Sc2HfTe2 (I4/mmm)
functional: r²SCAN+rVV10
total magnetic moment: 0.00 μB per formula unit

Ac2NiNpO8 (P-1)
functional: r²SCAN+U
total magnetic moment: 1.00 μB per formula unit

ReVS3Te (P3m1)
functional: SCAN+rVV10
remark: another spin order may be lower
total magnetic moment: 1.14 μB per formula unit

CsRb2MnO4 (I-42m)
functional: DFT-LDA
remark: other calculations of this phase find no net moment
total magnetic moment: 2.0 μB per formula unit

BaFeSb2 (I4/mmm)
functional: r2SCAN meta-GGA
total magnetic moment: 0.00 μB per formula unit

YAlSi (Cmcm)
functional: r2SCAN meta-GGA
total magnetic moment: 0.00 μB per formula unit

RbLi6NpO6 (R-3m)
functional: r²SCAN+U
total magnetic moment: 2.00 μB per formula unit

Ba5In4Te4S7 (Imm2)
functional: HSE06 hybrid DFT
total magnetic moment: 0.00 μB per formula unit